First-principles data

[r2SCAN+D3] a-Si–Sb–Te (20 at.% Si, 25 at.% Sb and 55 at.% Te) (remark: a learned potential made the glass): per-atom formation energy = 0.019 eV atom⁻¹
[r2SCAN+D3] a-Ge–As–S (28 at.% Ge, 21 at.% As and 51 at.% S) (remark: a learned potential made the glass): per-atom formation energy = -0.162 eV atom⁻¹
[DFT (r2SCAN)] a-Si-Y-O-N (cation ratio Si:Y = 82:18, N/(N+O) = 0.4) (remark: a learned potential made the glass): per-atom formation energy = -2.210 eV atom⁻¹
[DFT (r2SCAN)] a-Si0.55Y0.38Al0.07Ox (remark: a learned potential made the glass): per-atom formation energy = -3.270 eV atom⁻¹